DFT results

When a Pr substitutional on Ca in Ca₂TiSnSi₂O₁₀ (space group No. 2) is calculated with r²SCAN with HSE06 band edges (remark: further charges may be stable; 4f levels left out), the transition level ε(0/1+) measured from the VBM is 3.81 eV and the transition level ε(0/1+) measured down from the CBM is 1.23 eV.

When Ca vacancy in Ca2ZnN2 (space group I4/mmm) is calculated with HSE06 (remark: further charges may be stable), the transition level ε(2-/2+) measured from the VBM is 0.66 eV and the transition level ε(2-/2+) measured down from the CBM is 0.98 eV.

We ran DD-RSH-CAM on an In substitutional on Cd in HgCd₃Te₄ (space group No. 215) and found that its transition level ε(0/1+) measured from the VBM is 1.44 eV and its transition level ε(0/1+) measured down from the CBM is 0.00 eV.

We ran HSE06 on a Li substitutional on Ca in Ba₂CaAl₂P₄ (space group No. 12) and found that its transition level ε(1-/1+) measured from the VBM is 0.26 eV and its transition level ε(1-/1+) measured down from the CBM is 0.76 eV.

When a vanadium substitutional on Li in lithium cyanamide (space group No. 139) is calculated with DD-RSH-CAM, the transition level ε(1+/2+) measured from the VBM is 2.25 eV, the transition level ε(1+/2+) measured down from the CBM is 4.65 eV, the transition level ε(0/1+) measured from the VBM is 4.96 eV, the transition level ε(1-/0) measured from the VBM is 5.78 eV and the transition level ε(1-/0) measured down from the CBM is 1.12 eV.

When a Ni substitutional on Hf in Hf₂(CN₂)N₂ (space group No. 164) is calculated with HSE06, the transition level ε(1-/0) measured from the VBM is 0.73 eV, the transition level ε(1-/0) measured down from the CBM is 2.81 eV, the transition level ε(2-/1-) measured from the VBM is 1.14 eV, the transition level ε(2-/1-) measured down from the CBM is 2.40 eV, the transition level ε(3-/2-) measured from the VBM is 3.22 eV and the transition level ε(3-/2-) measured down from the CBM is 0.33 eV.

We ran r2SCAN on the W vacancy paired with a N substitutional on Se in 2H-tungsten diselenide (remark: N_Se–v_W(0) is lower with its parts further apart) and found that its transition level ε(1-/0) measured from the VBM is 0.15 eV.

We ran HSE06 on Sb on Ge's site in LiNbO3-type ZnGeO3 (space group R3c) and found that its transition level ε(0/1+) measured from the VBM is 3.67 eV and its transition level ε(0/1+) measured down from the CBM is 0.01 eV.

When F on O's site in brannerite-type CdV2O6 (space group C2/m) (site 4i at 0.33 0 0.87) is calculated with r²SCAN with HSE06 band edges (remark: further charges may be stable), the transition level ε(0/1+) measured from the VBM is 2.36 eV and the transition level ε(0/1+) measured down from the CBM is 1.33 eV.

When a Si substitutional on La paired with a N substitutional on O in hexagonal lanthanum oxide is calculated with r2SCAN (remark: N_O–Si_La(+5) may not be converged), the transition level ε(3+/5+) measured from the VBM is 0.86 eV.

We ran r²SCAN+rVV10 with HSE06 band edges on In on Cd's site in CdS (space group P63mc) (site 2a at 0 0 0) and found that its transition level ε(0/1+) measured from the VBM is 2.15 eV and its transition level ε(0/1+) measured down from the CBM is 0.03 eV.

When Li on Cd's site in CdZn4Te4S (space group Imm2) is calculated with HSE06, the transition level ε(1-/0) measured from the VBM is 0.05 eV and the transition level ε(1-/0) measured down from the CBM is 1.97 eV.

We ran r²SCAN with HSE06 band edges on the Al vacancy in Al₂AsP (space group No. 115) (remark: further charges may be stable) and found that its transition level ε(1+/3+) measured from the VBM is 0.58 eV, its transition level ε(1+/3+) measured down from the CBM is 1.34 eV, its transition level ε(1-/1+) measured from the VBM is 0.93 eV and its transition level ε(1-/1+) measured down from the CBM is 0.99 eV.

We ran HSE06 on a Zn substitutional on Al paired with a Ca substitutional on Al in aluminum nitride and found that its transition level ε(0/1+) measured from the VBM is 0.41 eV, its transition level ε(0/1+) measured down from the CBM is 5.19 eV, its transition level ε(1-/0) measured from the VBM is 0.91 eV, its transition level ε(1-/0) measured down from the CBM is 4.69 eV, its transition level ε(2-/1-) measured from the VBM is 1.98 eV and its transition level ε(2-/1-) measured down from the CBM is 3.62 eV.

When an In-on-Zn antisite defect in ZnIn₂SnP₄ (space group No. 121) is calculated with DD-RSH-CAM, the transition level ε(0/1+) measured from the VBM is 1.52 eV and the transition level ε(0/1+) measured down from the CBM is 0.00 eV.

We ran DD-RSH-CAM on a N substitutional on S in RbLiHfS₃ (space group No. 63) (site (0, 0.38, 0.54), multiplicity 8, Wyckoff letter f) and found that its transition level ε(1+/2+) measured from the VBM is 0.91 eV, its transition level ε(1+/2+) measured down from the CBM is 2.21 eV, its transition level ε(1-/1+) measured from the VBM is 1.34 eV and its transition level ε(1-/1+) measured down from the CBM is 1.79 eV.

We ran r²SCAN with HSE06 band edges on the O vacancy in Ca₂BiVO₆ (space group No. 36) (8b position, fractional coordinates 0.15, 0.5, 0.75) (remark: further charges may be stable) and found that its transition level ε(0/2+) measured from the VBM is 2.28 eV and its transition level ε(0/2+) measured down from the CBM is 1.93 eV.

We ran r²SCAN with HSE06 band edges on a La substitutional on Sr in SrCa₃Ge₂ (space group No. 26) and found that its transition level ε(0/1+) measured from the VBM is 0.81 eV and its transition level ε(0/1+) measured down from the CBM is 0.01 eV.

We ran r²SCAN with HSE06 band edges on Si vacancy in Bi2Si2O7 (space group C2/m) and found that its transition level ε(1-/1+) measured from the VBM is 0.66 eV, its transition level ε(1-/1+) measured down from the CBM is 2.82 eV, its transition level ε(2-/1-) measured from the VBM is 1.15 eV, its transition level ε(2-/1-) measured down from the CBM is 2.33 eV, its transition level ε(4-/2-) measured from the VBM is 1.55 eV and its transition level ε(4-/2-) measured down from the CBM is 1.94 eV.

We ran DD-RSH-CAM on a N substitutional on Se in wurtzite-stannite Cu₂MgSiSe₄ (2a position with (x, y, z) = (0, 0.7, 0.34)) (remark: further charges may be stable) and found that its transition level ε(1-/0) measured from the VBM is 1.24 eV and its transition level ε(1-/0) measured down from the CBM is 1.68 eV.

When a Nb substitutional on Ti in Ba₄Ti₃O₁₀ (space group No. 42) (4a position with (x, y, z) = (0, 0, 0.49)) is calculated with DD-RSH-CAM (remark: further charges may be stable), the transition level ε(0/1+) measured from the VBM is 3.95 eV.

When Nb on Hf's site in rutile HfO2 (space group P42/mnm) is calculated with HSE06, the transition level ε(0/1+) measured from the VBM is 3.40 eV, the transition level ε(0/1+) measured down from the CBM is 2.24 eV, the transition level ε(1-/0) measured from the VBM is 4.24 eV, the transition level ε(1-/0) measured down from the CBM is 1.40 eV, the transition level ε(2-/1-) measured from the VBM is 5.08 eV and the transition level ε(2-/1-) measured down from the CBM is 0.56 eV.

When H at an interstitial site in Al₄SiO₈ (space group No. 12) is calculated with HSE06, the transition level ε(1-/1+) measured from the VBM is 4.19 eV and the transition level ε(1-/1+) measured down from the CBM is 2.44 eV.

When a F substitutional on O in Ge₃O₄ (space group No. 135) (8g (0.33, 0.83, 0.25)) is calculated with r²SCAN with HSE06 band edges, the transition level ε(1-/1+) measured from the VBM is 1.94 eV and the transition level ε(1-/1+) measured down from the CBM is 1.23 eV.